Calculated properties

* Ti2AlN in R3m: r2SCAN meta-GGA volume of the unit cell (hexagonal axes) 156.9 Å³, number of formula units Z 3, volume per atom 13.08 Å³
* 2H-WSSe: rev-vdW-DF2 volume of the conventional unit cell (Z = 2) 115.3 Å³